wurtzite AlAs in P63mc
functional: PBE+D3(BJ)
volume of the conventional unit cell: 91.28 Å³
number of formula units Z: 2

Tl4Ba3O5 in No. 160
functional: r2SCAN+rVV10
cell volume V (hexagonal axes): 779.8 Å³
number of formula units Z: 3

Pr7BiO8I8 in No. 99
functional: DFT (r2SCAN)
cell volume V: 647.3 Å³
number of atoms in the cell: 24

K5Bi4 in C2/m
functional: r2SCAN+rVV10
volume of the unit cell: 745.0 Å³
number of formula units Z: 2

Ni9Al2Te in No. 123
functional: DFT (r2SCAN)
unit cell volume (Z = 1): 138.7 Å³

h-boron nitride
functional: DFT-LDA
volume of the unit cell (Z = 2): 34.81 Å³

RbLiWO4 in No. 82
functional: PET-OMAD-S (machine-learned potential)
unit cell volume: 259.6 Å³
number of atoms in the cell: 14
volume per atom: 18.54 Å³

ScRhS3 in P-1
functional: DFT (r2SCAN)
conventional cell volume (Z = 4): 385.2 Å³

Zr2TiC3 in No. 139
functional: DFT (PBEsol)
unit-cell volume (Z = 2): 142.5 Å³

RePt2 in No. 63
functional: CHGNet 0.3.0 (machine-learned potential)
remark: doubtful: it relaxed to a cell whose proportions differ from the given one's by over 8%
cell volume (Z = 4): 186.3 Å³

Ba2Zn3Al4Sn in No. 115
functional: DFT (r2SCAN)
volume of the unit cell (10 atoms): 233.1 Å³

MoSn2 in P6222
functional: DFT (PBE)
cell volume V (9 atoms): 179.0 Å³